Simulation summary

When Ni₃CoTi₄ (Pmma) is calculated with r2SCAN, the energy above the convex hull is 59 meV/atom, the cohesive energy Ec is 5.02 eV per atom, the D(EF) is 0.92 per eV per atom, the unrenormalized Sommerfeld coefficient γ0 is 17.28 mJ/(mol K²) and the density is 6.61 g/cc.

When Ga₄Pd₅Sr₂ (Fmmm) is calculated with r2SCAN, the energy above the convex hull is 31 meV/atom, the cohesive energy Ec is 3.99 eV per atom, the D(EF) is 0.39 per eV per atom, the unrenormalized Sommerfeld coefficient γ0 is 10.2 mJ/(mol K²) and the density is 7.55 g/cc.

We ran r2SCAN+rVV10 on MnCuCs₂Se₄ (Fddd) and found that its energy above the convex hull is 65 meV/atom, its cohesive energy Ec is 3.37 eV per atom, its D(EF) is 0.08 per eV per atom, its unrenormalized Sommerfeld coefficient γ0 is 1.44 mJ/(mol K²) and its density is 4.70 g/cc.

When MnHfSe4 (P2/m) is calculated with r2SCAN+rVV10, the energy above the convex hull is 55 meV/atom, the cohesive energy Ec is 4.55 eV per atom, the D(EF) is 0.04 per eV per atom, the unrenormalized Sommerfeld coefficient γ0 is 0.60 mJ/(mol K²), the density is 6.54 g/cc and the heat of formation with spin-orbit effects included is -1.060 eV per atom.